formula, functional, unit cell volume [Å³], number of formula units Z
orthorhombic Ag3Sn, r²SCAN+rVV10, 147.6, 2